r2SCAN+U+rVV10 predicts that alpha-VTeO4 (T = 600 K) has a lattice thermal conductivity κ_L in the a direction of 1.9 W/mK, a κ_L along b of 2.3 W/mK and a c-axis lattice thermal conductivity of 4.6 W/mK.